First-principles data

AlBa3N3 (#176) by LDA -> unit cell volume 301.8 Å³, number of atoms in the cell 14
Ir2Ta (#141) by r2SCAN -> unit cell volume (Z = 8) 365.0 Å³, volume per atom 15.21 Å³
SnPb4Se2Te3 (#8) by HSE06 -> cell volume (Z = 2) 644.6 Å³
iron sesquioxide (#12) by r²SCAN+U -> unit cell volume (Z = 4) 221.8 Å³
LaCa3As3 (#198) by r2SCAN -> cell volume (Z = 4) 739.8 Å³
PZT 50/50 (#99) by PBE -> cell volume (10 atoms) 142.4 Å³, volume per atom 14.24 Å³
Nb3Ir (Pm-3n) by r²SCAN+D3 -> unit-cell volume (Z = 2) 134.6 Å³, volume per atom 16.82 Å³
HgGa3 (P63/mmc) by SevenNet-0 (machine-learned potential) (remark: doubtful: it relaxed to a cell whose proportions differ from the given one's by over 8%) -> volume of the unit cell (8 atoms) 168.8 Å³
MoGaO4F (#129) by SevenNet-0 (machine-learned potential) -> cell volume 194.4 Å³, number of formula units Z 2, volume per atom 13.89 Å³
CuAu-ordered GaAlAs2 (#115) by PET-OMAD-S (machine-learned potential) -> volume of the unit cell 91.35 Å³, number of formula units Z 1
Bi3Mg4Li4As (#215) by PET-OMAD-S (machine-learned potential) -> unit cell volume (Z = 1) 287.5 Å³
Li3PTeSe3 (Cm) by PET-MAD-S 1.6+D3(BJ) (machine-learned potential) -> volume of the unit cell 378.4 Å³, number of atoms in the cell 16